DFT results

| Compound | Space group | Method | Remark | Result |
|---|---|---|---|---|
| Sc2Te3 | Fddd | HSE06 with spin–orbit coupling | - | σc/τ (undoped, 300 K) 0.014 ×10¹⁸ per Ω m s; σc/τ (undoped, 600 K) 0.48 ×10¹⁸ per Ω m s; σc/τ (undoped, 900 K) 1.9 ×10¹⁸ per Ω m s |
| CaRh2B2 | Fddd | r²SCAN with spin–orbit coupling | The undoped crystal's own electrons and holes change the coefficient by 10 μV/K or more up to 10²¹ per cm³ at 300 K, up to 10²¹ at 600 K and up to 10²¹ at 900 K, and the second set's often at heavier doping and lower temperature too. Those values hang on the overlap, and on giving electrons and holes the same relaxation time. r2SCAN can close a real gap. HSE06 gives these bands no gap | intrinsic electrical conductivity in the a direction divided by the relaxation time at room temperature 130 ×10¹⁸ per Ω m s; intrinsic electrical conductivity in the a direction divided by the relaxation time at 600 K 120 ×10¹⁸ per Ω m s; intrinsic electrical conductivity in the a direction divided by the relaxation time at 900 K 130 ×10¹⁸ per Ω m s; intrinsic b-axis conductivity per unit relaxation time (σb/τ) at room temperature 140 ×10¹⁸ per Ω m s; intrinsic b-axis conductivity per unit relaxation time (σb/τ) at T = 600 K 140 ×10¹⁸ per Ω m s; intrinsic b-axis conductivity per unit relaxation time (σb/τ) at T = 900 K 150 ×10¹⁸ per Ω m s |
| Ca2Zn2As3 | C2/m | r²SCAN with spin–orbit coupling | The undoped crystal's own electrons and holes change the coefficient by 10 μV/K or more up to 10¹⁸ per cm³ at 600 K and up to 10¹⁹ at 900 K, and the second set's often at heavier doping and lower temperature too. Those values hang on the gap, and on giving electrons and holes the same relaxation time. r2SCAN usually makes a gap too narrow. HSE06 gives these bands a gap of 0.80 eV | undoped σ/τ along the least conducting axis at room temperature 4.7e-05 ×10¹⁸ per Ω m s; undoped σ/τ along the least conducting axis at 600 K 0.014 ×10¹⁸ per Ω m s; undoped σ/τ along the least conducting axis at 900 K 0.10 ×10¹⁸ per Ω m s |
| TlScSe2 | R-3m | r²SCAN with spin–orbit coupling | The undoped crystal's own electrons and holes change the coefficient by 10 μV/K or more up to 10¹⁸ per cm³ at 900 K, and the second set's often at heavier doping and lower temperature too. Those values hang on the gap, and on giving electrons and holes the same relaxation time. r2SCAN usually makes a gap too narrow. HSE06 gives these bands a gap of 0.88 eV | σ/τ (undoped, 600 K) 0.0088 ×10¹⁸ per Ω m s; σ/τ (undoped, 900 K) 0.16 ×10¹⁸ per Ω m s |
| SrPt4As6 | C2/c | r²SCAN with spin–orbit coupling | The undoped crystal's own electrons and holes change the coefficient by 10 μV/K or more up to 10¹⁹ per cm³ at 600 K and up to 10²⁰ at 900 K, and the second set's often at heavier doping and lower temperature too. Those values, of which some even have their sign reversed, hang on the gap, and on giving electrons and holes the same relaxation time. r2SCAN usually makes a gap too narrow. HSE06 gives these bands a gap of 0.49 eV | σ/τ (undoped, 300 K) 0.0046 ×10¹⁸ per Ω m s; σ/τ (undoped, 600 K) 0.32 ×10¹⁸ per Ω m s; σ/τ (undoped, 900 K) 1.7 ×10¹⁸ per Ω m s |
| SrYAuSe3 | P21/m | r²SCAN with spin–orbit coupling | The undoped crystal's own electrons and holes change the coefficient by 10 μV/K or more up to 10¹⁹ per cm³ at 600 K and up to 10¹⁹ at 900 K, and the second set's often at heavier doping and lower temperature too. Those values, of which some even have their sign reversed, hang on the gap, and on giving electrons and holes the same relaxation time. r2SCAN usually makes a gap too narrow. HSE06 gives these bands a gap of 0.91 eV | σ/τ (undoped, 300 K) 0.00076 ×10¹⁸ per Ω m s; σ/τ (undoped, 600 K) 0.10 ×10¹⁸ per Ω m s; σ/τ (undoped, 900 K) 0.64 ×10¹⁸ per Ω m s |
| Ba3ThSe7 | Imm2 | r²SCAN with spin–orbit coupling | The undoped crystal's own electrons and holes change the coefficient by 10 μV/K or more up to 10¹⁹ per cm³ at 900 K, and the second set's often at heavier doping and lower temperature too. Those values hang on the gap, and on giving electrons and holes the same relaxation time. r2SCAN usually makes a gap too narrow. HSE06 gives these bands a gap of 1.72 eV | intrinsic electrical conductivity in the a direction divided by the relaxation time at 600 K 0.00053 ×10¹⁸ per Ω m s; intrinsic electrical conductivity in the a direction divided by the relaxation time at 900 K 0.043 ×10¹⁸ per Ω m s; intrinsic b-axis conductivity per unit relaxation time (σb/τ) at T = 600 K 4.9e-05 ×10¹⁸ per Ω m s; intrinsic b-axis conductivity per unit relaxation time (σb/τ) at T = 900 K 0.0026 ×10¹⁸ per Ω m s; σc/τ (undoped, 600 K) 7e-05 ×10¹⁸ per Ω m s; σc/τ (undoped, 900 K) 0.0045 ×10¹⁸ per Ω m s |
| Co3InSnS2 | R-3m | HSE06 with spin–orbit coupling | - | σ/τ (undoped, 600 K) 0.041 ×10¹⁸ per Ω m s; σ/τ (undoped, 900 K) 0.57 ×10¹⁸ per Ω m s |